Computed values

Within rSCAN, RhSi₂ (Fm-3m) is found to have a volume of the conventional unit cell of 181.4 Å³, a number of formula units Z of 4 and a volume per atom of 15.11 Å³. Within r²SCAN, TaNi2Pd (P4mm) is found to have a cell volume of 314.9 Å³ and a number of atoms in the cell of 24. Within PET-OMAD-S (machine-learned potential), AuCu2I3 (P3m1) is found to have a unit cell volume of 339.4 Å³ and a number of formula units Z of 2. Ta₂NbMo₃ (R-3m) was studied in r2SCAN+rVV10, where its unit cell volume (hexagonal axes) equals 309.8 Å³ and its number of formula units Z equals 3. Within r²SCAN, Yb3AlC (Pm-3m) is found to have a unit cell volume of 113.6 Å³, a number of formula units Z of 1 and a volume per atom of 22.71 Å³. Within r2SCAN+rVV10, K₂ReBr₂Cl₄ (I4/m) is found to have a unit cell volume of 489.4 Å³ and a number of atoms in the cell of 18. SrCaFe₂As₃P (Pm) was studied in r²SCAN, where its unit cell volume equals 333.0 Å³, its number of formula units Z equals 2 and its volume per atom equals 20.81 Å³. Within HSE06, ordered PbSe₀.₅S₀.₅ (C2/m) is found to have a unit cell volume of 447.2 Å³, a number of atoms in the cell of 16 and a volume per atom of 27.95 Å³. Nb3Cr2Mo4 (P-3m1) was studied in r2SCAN-L, where its volume of the conventional unit cell equals 139.7 Å³ and its number of atoms in the cell equals 9. Within r2SCAN+U, NiCoGeO₄ (Imma) is found to have a unit cell volume of 284.5 Å³ and a number of formula units Z of 4. C₁₀H₁₁NO₄ (P-1) was studied in r2SCAN+rVV10, where its cell volume V equals 458.6 Å³ and its number of formula units Z equals 2. Within r²SCAN, ZnInAsTe (Pmn2₁) is found to have a unit-cell volume (8 atoms) of 228.3 Å³ and a volume per atom of 28.54 Å³. Within r²SCAN, In4GeS3 (I4/mmm) is found to have a unit cell volume of 354.2 Å³ and a number of atoms in the cell of 16. W₃Se₂Te₄ (P-6m2) was studied in vdW-DF3-opt2, where its cell volume (Z = 1) equals 221.0 Å³ and its volume per atom equals 24.56 Å³. Within r²SCAN, BaPt₂O₅ (P-1) is found to have a unit-cell volume (Z = 4) of 501.1 Å³. HfPt₃Zr₄N₂ (Fmmm) was studied in MACE-MPA-0 (machine-learned potential) (remark: doubtful: it relaxed to a cell whose proportions differ from the given one's by over 8%), where its volume of the unit cell equals 662.0 Å³ and its number of formula units Z equals 4.